TiTaAl2 (Amm2) / DFT-PBEsol / unit cell volume (Z = 6): 385.8 Å³
GaIn2LuN4 (No. 156) / MS0 / unit cell volume (8 atoms): 118.7 Å³
Ga4GeSb2Se (No. 121) / r2SCAN+rVV10 / unit cell volume: 415.7 Å³ / number of formula units Z: 2 / volume per atom: 25.98 Å³
SrNiSi (P4/nmm) / BEEF-vdW / unit cell volume (Z = 2): 142.0 Å³
YCl3 (yttrium trichloride) (No. 12) / DFT-PBE / unit cell volume: 577.9 Å³ / number of atoms in the cell: 16 / volume per atom: 36.12 Å³
2H-SnS2 (P-3m1) / PBE+D3(BJ) / unit cell volume (3 atoms): 67.54 Å³
Ti3CoIr2Si3 (P3m1) / DFT-r2SCAN / unit cell volume: 144.4 Å³ / number of atoms in the cell: 9
In2LiPt (No. 225) / r2SCAN+rVV10 / unit cell volume: 278.1 Å³ / number of atoms in the cell: 16
Li3PS2Se2 (No. 42) / PBE+D3(BJ) / unit cell volume: 644.7 Å³ / number of atoms in the cell: 32
Al3Co4Zn (No. 123) / BEEF-vdW / unit cell volume: 93.85 Å³ / number of formula units Z: 1
LiO4PdTl (No. 74) / DFT-r2SCAN / unit cell volume (28 atoms): 367.9 Å³ / volume per atom: 13.14 Å³
Sr2OTe (P4/nmm) / r2SCAN+rVV10 / unit cell volume (Z = 2): 214.4 Å³ / volume per atom: 26.80 Å³
CuPtZr4 (No. 65) / DFT-r2SCAN / unit cell volume: 237.0 Å³ / number of formula units Z: 2 / volume per atom: 19.75 Å³
AuCu2Ge (No. 51) / DFT-r2SCAN / unit cell volume: 1238 Å³ / number of atoms in the cell: 80
MgGa2GeN4 (I-4) / DFT-PBEsol / unit cell volume: 184.6 Å³ / number of formula units Z: 2
Co3GeMg2O6 (No. 156) / CHGNet 0.3.0 (machine-learned potential) / unit cell volume (12 atoms): 124.1 Å³